Computed values

Ba3Bi4Rh2 (C2/m) by r2SCAN+rVV10 -> elastic stiffness constant C44 14.3 GPa, elastic stiffness constant C55 14.8 GPa, elastic stiffness constant C66 34.0 GPa, elastic stiffness constant C15 9.3 GPa, elastic stiffness constant C25 3.7 GPa, elastic stiffness constant C35 -5.2 GPa
Be4CuO5 (Imma) by r2SCAN+U -> atomic volume 7.5 Å³/atom
Fe5Li4Ni2O12(101) surface (P2_1) by r2SCAN+U (remark: with the H2O split) -> cation-site H2O adsorption energy -0.90 eV, H2O adsorption energy minus NH3 adsorption energy on a metal/metalloid cation 0.06 eV
NpSbTe4 (C2/m) by r2SCAN+rVV10 -> N_6d(EF) of Np in states/(eV·Np atom) 0.23, N_5f(EF) of Np in states/(eV·Np atom) 0.28, N_5s(EF) of Sb in states/(eV·Sb atom) 0.28, N_5p(EF) of Sb in states/(eV·Sb atom) 0.057, N_5s(EF) of Te in states/(eV·Te atom) 0.004, N_5p(EF) of Te in states/(eV·Te atom) 0.39